bcc SF6 in Im-3m / HSE06 with spin-orbit coupling / Eg^dir − Eg (HSE06+SOC): 0.00 eV / valley splitting Δv of the valence band edge at the HSE06 level: 0.000 meV / Rashba contribution to the spin texture at the conduction band edge (HSE06): 0.00 % / Rashba character of the spin texture around the valence band maximum in HSE06: 0.00 %